Ge₃Te₄ (space group R-3m) by r2SCAN+rVV10 => mass density 6.34 g cm⁻³, energy above the convex hull of competing phases 29 meV per atom, cohesive energy (E_coh) 3.20 eV per atom, D(EF) 0.61 per eV per atom
GaGe26Te27 (space group Fm-3m) by HSEsol => mass density 6.43 g cm⁻³, energy above the convex hull of competing phases 39 meV per atom
Zr₄TaWTc₄C₅ (space group P4mm) by r²SCAN => mass density 9.80 g cm⁻³, cohesive energy (E_coh) 7.39 eV per atom, D(EF) 0.29 per eV per atom
Sc5Pd2Bi (space group I4/mcm) by r²SCAN => mass density 6.23 g cm⁻³, energy above the convex hull of competing phases 35 meV per atom, cohesive energy (E_coh) 4.52 eV per atom, D(EF) 0.64 per eV per atom
La₂Er₂Mg₂InAl (space group P4mm) by r²SCAN => mass density 6.09 g cm⁻³, energy above the convex hull of competing phases 22 meV per atom, D(EF) 0.67 per eV per atom
amorphous Hf51Ti35Lu14 oxide by r2SCAN+rVV10 (remark: a learned potential made the glass) => ρ 7.785 g cm⁻³, modulus of elasticity 152 GPa, mean cationic coordination number ⟨CN⟩ 6.30, average bond length 2.082 Å, E_form -3.60 eV per atom
Mg2Ni3O8 (space group C2/m) by r2SCAN+U => mass density 4.68 g cm⁻³, energy above the convex hull of competing phases 74 meV per atom
a-Zr₀.₅₆La₀.₃₆Hf₀.₀₈O₁.₈₂ by r2SCAN+rVV10 (remark: a learned potential made the glass) => ρ 6.008 g cm⁻³, modulus of elasticity 109.973 GPa, mean cationic coordination number ⟨CN⟩ 6.580, average bond length 2.269 Å, E_form -3.715 eV per atom
AlF3 (space group Cmcm) by r²SCAN => mass density 2.86 g cm⁻³, energy above the convex hull of competing phases 8 meV per atom, cohesive energy (E_coh) 5.42 eV per atom; vs experiment: AlF3 (R-3c): cohesive energy 2067.5 kJ/mol (298 K, enthalpy of atomisation at 298.15 K); AlF3 (trigonal, R-3c): density 3.1 g/cm³
Pr2NiAs2 (space group P63/mmc) by r²SCAN => mass density 7.05 g cm⁻³, energy above the convex hull of competing phases 46 meV per atom, D(EF) 0.27 per eV per atom
Co2In2Cu (space group R3m) by GGA-PBEsol => mass density 9.116 g cm⁻³, mean distance to the closest neighbouring atom 2.571 Å, unit-cell edge length a 2.924 Å, c lattice constant 30.34 Å, average of the 12 shortest interatomic distances from the In site 2.802 Å
MgIn₂SiN₄ (space group P2₁) by r²SCAN => mass density 5.41 g cm⁻³, energy above the convex hull of competing phases 74 meV per atom, cohesive energy (E_coh) 4.45 eV per atom
Ba₂LuO₅ (space group P2/c) by r²SCAN => mass density 6.41 g cm⁻³, energy above the convex hull of competing phases 75 meV per atom, cohesive energy (E_coh) 5.49 eV per atom
Y3SnB (space group Pm-3m), no spin by r²SCAN => mass density 5.20 g cm⁻³, cohesive energy (E_coh) 4.96 eV per atom, D(EF) 0.258 per eV per atom
W₂TeSeS₂ (space group Amm2) by r2SCAN+rVV10 => mass density 8.44 g cm⁻³, energy above the convex hull of competing phases 22 meV per atom, cohesive energy (E_coh) 5.31 eV per atom
NiAgAl (space group Cmcm) by GGA-PBEsol => mass density 7.777 g cm⁻³, mean distance to the closest neighbouring atom 2.509 Å, unit-cell edge length a 2.826 Å, cell parameter along the b axis 14.15 Å, c lattice constant 4.133 Å, average of the 14 shortest interatomic distances from the Ag site 2.960 Å